Computed values

formula	space group	method	result
TiZnSn	Cmmm	r²SCAN	volume of the unit cell 211.0 Å³; number of atoms in the cell 12
CsCl-type YCu	-	r2SCAN+D4	unit cell volume (Z = 1) 41.10 Å³
Li3SrInTe4	P-43m	SevenNet-0+D3(BJ) (machine-learned potential)	cell volume 294.8 Å³; number of atoms in the cell 9; volume per atom 32.76 Å³
ScMn2	Cmcm	r²SCAN	volume of the unit cell (Z = 8) 401.5 Å³; volume per atom 16.73 Å³